Calculated properties

compound & symmetry & case & theory & computed smallest direct gap [eV] \\
\hline
zincblende SiGe & F$\bar{4}$3m, No. 216 & uniaxially strained by -1% along [111] & GW (G₀W₀@PBE) & 2.446 \\